| Compound | Space group | Case | Theory | Remark | Result |
|---|---|---|---|---|---|
| zinc-blende AlP | - | conduction-band electrons | HSE06 + spin-orbit coupling | - | thermoelectric power (TEP) at 600 K with doping of 1e+18 per cubic centimetre -546 uV/K; thermoelectric power (TEP) at 600 K with doping of 1e+19 per cubic centimetre -350 uV/K; thermoelectric power (TEP) at 600 K with doping of 1e+20 per cubic centimetre -166 uV/K; thermoelectric power (TEP) at 600 K with doping of 1e+21 per cubic centimetre -54 uV/K |
| triclinic Cu2S3SeSnZn | P1, no. 1 | hole transport | r²SCAN + spin-orbit coupling | The undoped crystal's own electrons and holes change the coefficient by 10 μV/K or more up to 10¹⁹ per cm³ at 600 K and up to 10¹⁹ at 900 K, and the second set's often at heavier doping and lower temperature too. Those values, of which some even have their sign reversed, hang on the gap, and on giving electrons and holes the same relaxation time. r2SCAN usually makes a gap too narrow. HSE06 gives these bands a gap of 1.16 eV | thermoelectric power (TEP) at 600 K with doping of 1e+18 per cubic centimetre 82 uV/K; thermoelectric power (TEP) at 600 K with doping of 1e+19 per cubic centimetre 458 uV/K; thermoelectric power (TEP) at 600 K with doping of 1e+20 per cubic centimetre 288 uV/K; thermoelectric power (TEP) at 600 K with doping of 1e+21 per cubic centimetre 130 uV/K |
| SrY2O4 | Cmcm | holes | HSE06 + spin-orbit coupling | - | thermoelectric power (TEP) at 600 K with doping of 1e+18 per cubic centimetre 785 uV/K; thermoelectric power (TEP) at 600 K with doping of 1e+19 per cubic centimetre 587 uV/K; thermoelectric power (TEP) at 600 K with doping of 1e+20 per cubic centimetre 390 uV/K; thermoelectric power (TEP) at 600 K with doping of 1e+21 per cubic centimetre 199 uV/K |
| tetragonal F8Na2U | I4/mmm, no. 139 | conduction-band electrons | r²SCAN + spin-orbit coupling | The electrons are so heavy that they may hop rather than move in bands, which the calculation assumes | thermoelectric power (TEP) at 600 K with doping of 1e+18 per cubic centimetre -879 uV/K; thermoelectric power (TEP) at 600 K with doping of 1e+19 per cubic centimetre -680 uV/K; thermoelectric power (TEP) at 600 K with doping of 1e+20 per cubic centimetre -482 uV/K; thermoelectric power (TEP) at 600 K with doping of 1e+21 per cubic centimetre -281 uV/K |
| monoclinic B3BaLiS6 | Cc, no. 9 | hole transport | HSE06 + spin-orbit coupling | - | thermoelectric power (TEP) at 600 K with doping of 1e+18 per cubic centimetre 724 uV/K; thermoelectric power (TEP) at 600 K with doping of 1e+19 per cubic centimetre 526 uV/K; thermoelectric power (TEP) at 600 K with doping of 1e+20 per cubic centimetre 328 uV/K; thermoelectric power (TEP) at 600 K with doping of 1e+21 per cubic centimetre 133 uV/K |
| orthorhombic Ba2Cu3P4 | Ibam, no. 72 | conduction-band electrons | HSE06 + spin-orbit coupling | - | thermoelectric power (TEP) at 600 K with doping of 1e+18 per cubic centimetre -3 uV/K; thermoelectric power (TEP) at 600 K with doping of 1e+19 per cubic centimetre -3 uV/K; thermoelectric power (TEP) at 600 K with doping of 1e+20 per cubic centimetre -2 uV/K; thermoelectric power (TEP) at 600 K with doping of 1e+21 per cubic centimetre 7 uV/K |
| monoclinic O10Sc2Se3 | P2_1/c, no. 14 | conduction-band electrons | DFT-HSE06 | - | thermoelectric power (TEP) at 600 K with doping of 1e+18 per cubic centimetre -754 uV/K; thermoelectric power (TEP) at 600 K with doping of 1e+19 per cubic centimetre -556 uV/K; thermoelectric power (TEP) at 600 K with doping of 1e+20 per cubic centimetre -357 uV/K; thermoelectric power (TEP) at 600 K with doping of 1e+21 per cubic centimetre -157 uV/K |
| trigonal Al2Ge2Sr | P-3m1, no. 164 | conduction-band electrons | r²SCAN + spin-orbit coupling | The undoped crystal's own electrons and holes change the coefficient by 10 μV/K or more up to 10²⁰ per cm³ at 300 K, up to 10²⁰ at 600 K and up to 10²⁰ at 900 K, and the second set's often at heavier doping and lower temperature too. Those values hang on the overlap, and on giving electrons and holes the same relaxation time. r2SCAN can close a real gap. HSE06 gives these bands no gap | thermoelectric power (TEP) at 600 K with doping of 1e+18 per cubic centimetre -71 uV/K; thermoelectric power (TEP) at 600 K with doping of 1e+19 per cubic centimetre -74 uV/K; thermoelectric power (TEP) at 600 K with doping of 1e+20 per cubic centimetre -95 uV/K; thermoelectric power (TEP) at 600 K with doping of 1e+21 per cubic centimetre -60 uV/K |
| monoclinic La4O7Pd | C2/m, no. 12 | hole transport | HSE06 + spin-orbit coupling | - | thermoelectric power (TEP) at 600 K with doping of 1e+18 per cubic centimetre 745 uV/K; thermoelectric power (TEP) at 600 K with doping of 1e+19 per cubic centimetre 547 uV/K; thermoelectric power (TEP) at 600 K with doping of 1e+20 per cubic centimetre 348 uV/K; thermoelectric power (TEP) at 600 K with doping of 1e+21 per cubic centimetre 151 uV/K |
| monoclinic C8H10K4O13 | C2, no. 5 | hole transport | HSE06 + spin-orbit coupling | The holes are so heavy that they may hop rather than move in bands, which the calculation assumes | thermoelectric power (TEP) at 600 K with doping of 1e+18 per cubic centimetre 756 uV/K; thermoelectric power (TEP) at 600 K with doping of 1e+19 per cubic centimetre 557 uV/K; thermoelectric power (TEP) at 600 K with doping of 1e+20 per cubic centimetre 359 uV/K; thermoelectric power (TEP) at 600 K with doping of 1e+21 per cubic centimetre 160 uV/K |
| hexagonal Li3P | P6_3/mmc, no. 194 | hole transport | r²SCAN + spin-orbit coupling | The undoped crystal's own electrons and holes change the coefficient by 10 μV/K or more up to 10¹⁸ per cm³ at 900 K, and the second set's often at heavier doping and lower temperature too. Those values hang on the gap, and on giving electrons and holes the same relaxation time. r2SCAN usually makes a gap too narrow. HSE06 gives these bands a gap of 1.28 eV | thermoelectric power (TEP) at 600 K with doping of 1e+18 per cubic centimetre 665 uV/K; thermoelectric power (TEP) at 600 K with doping of 1e+19 per cubic centimetre 467 uV/K; thermoelectric power (TEP) at 600 K with doping of 1e+20 per cubic centimetre 271 uV/K; thermoelectric power (TEP) at 600 K with doping of 1e+21 per cubic centimetre 99 uV/K |
| rhombohedral C4Mg3O12Sn | R32, no. 155 | conduction-band electrons | r²SCAN + spin-orbit coupling | - | thermoelectric power (TEP) at 600 K with doping of 1e+18 per cubic centimetre -711 uV/K; thermoelectric power (TEP) at 600 K with doping of 1e+19 per cubic centimetre -512 uV/K; thermoelectric power (TEP) at 600 K with doping of 1e+20 per cubic centimetre -316 uV/K; thermoelectric power (TEP) at 600 K with doping of 1e+21 per cubic centimetre -138 uV/K |
| monoclinic Cu2GeHgSe2Te2 | C2, no. 5 | conduction-band electrons | HSE06 + spin-orbit coupling | - | thermoelectric power (TEP) at 600 K with doping of 1e+18 per cubic centimetre -310 uV/K; thermoelectric power (TEP) at 600 K with doping of 1e+19 per cubic centimetre -194 uV/K; thermoelectric power (TEP) at 600 K with doping of 1e+20 per cubic centimetre -94 uV/K |
| orthorhombic BiISe | Pnma, no. 62 | conduction-band electrons | HSE06 + spin-orbit coupling | - | thermoelectric power (TEP) at 600 K with doping of 1e+18 per cubic centimetre -628 uV/K; thermoelectric power (TEP) at 600 K with doping of 1e+19 per cubic centimetre -429 uV/K; thermoelectric power (TEP) at 600 K with doping of 1e+20 per cubic centimetre -230 uV/K; thermoelectric power (TEP) at 600 K with doping of 1e+21 per cubic centimetre -44 uV/K |
| rhombohedral MgS | R3m, no. 160 | hole transport | HSE06 + spin-orbit coupling | - | thermoelectric power (TEP) at 600 K with doping of 1e+18 per cubic centimetre 705 uV/K; thermoelectric power (TEP) at 600 K with doping of 1e+19 per cubic centimetre 507 uV/K; thermoelectric power (TEP) at 600 K with doping of 1e+20 per cubic centimetre 318 uV/K; thermoelectric power (TEP) at 600 K with doping of 1e+21 per cubic centimetre 172 uV/K |
| SrLa4Al4TiO15 | Cmmm | holes | r²SCAN + spin-orbit coupling | - | thermoelectric power (TEP) at 600 K with doping of 1e+18 per cubic centimetre 794 uV/K; thermoelectric power (TEP) at 600 K with doping of 1e+19 per cubic centimetre 596 uV/K; thermoelectric power (TEP) at 600 K with doping of 1e+20 per cubic centimetre 398 uV/K; thermoelectric power (TEP) at 600 K with doping of 1e+21 per cubic centimetre 205 uV/K |